Computed values

PBE gives Al1 As1 In2 Sb2 (space group No. 6) a conventional cell volume (12 atoms) of 383.2 Å³.

r2SCAN predicts that F2 O3 Se1 Zn2 (space group No. 62) has a conventional cell volume (32 atoms) of 384.6 Å³.

MACE-MPA-0 (machine-learned potential) predicts that Al3 Co4 Ge1 (space group No. 123) has a conventional cell volume of 93.00 Å³, a number of formula units Z of 1 and a volume per atom of 11.63 Å³.

LDA gives zinc-blende CdSe (space group F-43m) a conventional cell volume of 220.3 Å³, a number of atoms in the cell of 8 and a volume per atom of 27.54 Å³.

AM05 predicts that Al2 Ga1 In1 Sb4 (space group No. 115) has a conventional cell volume of 247.0 Å³ and a number of atoms in the cell of 8.

LDA gives dolomite CaMgC2O6 (space group R-3) a conventional cell volume (hexagonal axes, 30 atoms) of 310.5 Å³ and a volume per atom of 10.35 Å³.

CHGNet 0.3.0 (machine-learned potential) gives As5 B6 Sb1 (space group No. 8) a conventional cell volume of 356.1 Å³ and a number of formula units Z of 2.

Stillinger-Weber (force field) gives Cd1 S5 Se1 Zn5 (space group No. 156) a conventional cell volume (12 atoms) of 253.4 Å³.